We ran r2SCAN on LaAgNb4O12 [P2] and found that its cell volume is 485.3 Å³, its number of atoms in the cell is 36 and its volume per atom is 13.48 Å³.
We ran HSE06 on BaSbAs [Amm2] and found that its cell volume is 391.3 Å³ and its number of formula units Z is 4.
We ran PBEsol on Y2Co2O3S3 [P-4m2] and found that its cell volume is 145.5 Å³ and its number of atoms in the cell is 10.
We ran r²SCAN+rVV10 on Y2SnSb [Cmcm] and found that its cell volume (16 atoms) is 455.7 Å³.
When C3H3ClN2O3 [P21/m] is calculated with r²SCAN+rVV10, the cell volume (24 atoms) is 261.7 Å³ and the volume per atom is 10.91 Å³.
We ran PBEsol on indium gallium antimonide (InGaSb2) [P3m1] and found that its cell volume is 126.2 Å³ and its number of atoms in the cell is 4.
When La2Rh [Pnnm] is calculated with MACE-MPA-0 (machine-learned potential), the cell volume (Z = 2) is 199.5 Å³.
When HgSO4 [Pmn2_1] is calculated with HSE06, the cell volume (Z = 2) is 157.9 Å³.